DFT results

At the LDA level, Hf4C3N (Pm-3m, cubic) (remark: doubtful: it includes the strain energy of another functional's geometry) shows a ΔH_mix relative to HfC (Fm-3m) and HfN (Fm-3m) of -49.38 meV atom⁻¹.